First-principles data

BaCaSe2 (R-3m) by DFT (r2SCAN) -> unit-cell volume (hexagonal axes) 374.5 Å³, number of formula units Z 3, volume per atom 31.21 Å³
PbZn3S2Se2 (Pmm2) by DFT (PBEsol) -> cell volume (8 atoms) 191.6 Å³
face-centered cubic Ag by DFT (PBE) -> conventional cell volume (4 atoms) 71.85 Å³, volume per atom 17.96 Å³
ScCo2NiB (P4/mmm) by DFT (r2SCAN) -> volume of the unit cell 58.25 Å³, number of atoms in the cell 5
BaSn2O3 (C2/c) by hybrid DFT (HSE06) -> unit cell volume (24 atoms) 504.4 Å³
LT-ZrMo2O8 by DFT (r2SCAN) -> cell volume V (Z = 2) 398.9 Å³, volume per atom 18.13 Å³
Cs2WO4 (C2/m) by r2SCAN+rVV10 -> unit cell volume 628.0 Å³, number of atoms in the cell 28
RuMo3Si8 (Cmmm) by DFT (PBEsol) -> cell volume V 358.2 Å³, number of formula units Z 2
ZrIr2Zn (Cmcm) by DFT (r2SCAN) -> volume of the unit cell 249.0 Å³, number of formula units Z 4
TiAl (Pnma) by DFT (PBEsol) -> volume of the conventional unit cell 126.7 Å³, number of atoms in the cell 8
La3IrAl3Si2 (P-62m) by DFT (r2SCAN) -> unit cell volume 199.3 Å³, number of atoms in the cell 9
BaCO3 (Pnma) by DFT (PBE) -> conventional cell volume (Z = 4) 348.6 Å³, volume per atom 17.43 Å³